First-principles data

At the r2SCAN+rVV10 level, W3MoSe2S6 (P3m1) shows a heat capacity at 50 K and constant volume of 42 J/(mol K), a heat capacity at 100 K and constant volume of 119 J/(mol K), a heat capacity at 200 K and constant volume of 220 J/(mol K), a heat capacity at 298 K and constant volume of 258 J/(mol K), a heat capacity at 600 K and constant volume of 288 J/(mol K) and a heat capacity at 1000 K and constant volume of 295 J/(mol K). According to r2SCAN, MoCrB (molybdenum chromium boride) (Pnma, orthorhombic) has an E above hull of 35 meV per atom, a cohesive energy (E_coh) of 5.42 eV atom⁻¹, a N(EF) of 0.62 per eV per atom, a bare electronic specific heat coefficient γ of 4.41 mJ/(mol K²) and a volumetric mass density of 8.25 g/cc. According to r2SCAN, Ni2CoSe2 (nickel cobalt selenide) (Ibam, orthorhombic) has an E above hull of 128 meV per atom, a cohesive energy (E_coh) of 3.97 eV atom⁻¹, a N(EF) of 0.36 per eV per atom, a bare electronic specific heat coefficient γ of 4.25 mJ/(mol K²) and a volumetric mass density of 8.06 g/cc. According to PET-OMAD-S (machine-learned potential), gamma-copper(I) iodide (CuI) (under 2 GPa) has an average linear thermal expansion coefficient at room temperature of 7.908 ppm/°C, a Gruneisen gamma at room temperature of 0.880, a constant-pressure heat capacity at room temperature of 48.64 J/(mol K) and an entropy at 298.15 K of 87.84 J/(mol K). Experimentally, CuI (F-43m) at ambient pressure has a linear thermal expansion coefficient of 19.2 10⁻⁶/K and a standard entropy of 96.7 J/(mol K) (298 K). Experimentally, CuI (sphalerite, F-43m) at ambient pressure has a heat capacity of 52.6 J/(mol K).